DFT results

When Y2Al5C5 (space group R3m, No. 160) is calculated with DFT (r2SCAN), the unit cell volume (hexagonal axes, 36 atoms) is 455.8 Å³.

When In4Al2As3Sb3 (space group P3m1, No. 156) is calculated with DFT (r2SCAN), the volume of the unit cell (Z = 1) is 357.6 Å³ and the volume per atom is 29.80 Å³.

When TaTi2SnSe8 (space group P2/m) is calculated with PBE+D3(BJ), the unit cell volume (Z = 1) is 269.6 Å³ and the volume per atom is 22.47 Å³.

When RuSbAs (space group P2_1/c, No. 14) is calculated with DFT (r2SCAN), the unit cell volume (12 atoms) is 229.3 Å³ and the volume per atom is 19.11 Å³.

When Fe3RuAl8 (space group P4_2/mnm, No. 136) is calculated with DFT (PBEsol), the conventional cell volume (Z = 4) is 614.4 Å³.

When HfO2 (hafnium oxide) (space group Pca2_1, No. 29) is calculated with r2SCAN+rVV10, the volume of the conventional unit cell (Z = 4) is 132.5 Å³ and the volume per atom is 11.04 Å³.

We ran MACE-MPA-0 (machine-learned potential) on WC-type vanadium carbide and found that its volume of the conventional unit cell (2 atoms) is 18.88 Å³.

We ran DFT (r2SCAN) on ReAlSn (space group I4mm) and found that its volume of the conventional unit cell is 98.28 Å³ and its number of formula units Z is 2.